Computed values

[GGA-PBEsol] Cu2 Zn1 Zr1 (Fm3̄m, No. 225): conventional cell volume = 230.1 Å³, number of atoms in the cell = 16